DFT-r2SCAN predicts that Ba3Ga2 (space group C2/c) has a perceptual lightness L* of 75, an a* value of 0.00, a b* (CIELAB color) of 4 and a chroma in the CIE L*a*b* colour space of 4.
DFT-r2SCAN gives WPt9Zn2 (space group P4/mmm) a perceptual lightness L* of 85, an a* value of 2, a b* (CIELAB color) of 2 and a chroma in the CIE L*a*b* colour space of 3.